Task: estimate the r2SCAN result for the (010) iron(III) oxyfluoride surface (Pbam).
Answer: H2O adsorption energy (r2SCAN) -0.90 eV